{"compound": "Ba₂NBr", "space_group": "R3m", "method": "r²SCAN+rVV10", "E_form [eV per atom]": -1.50}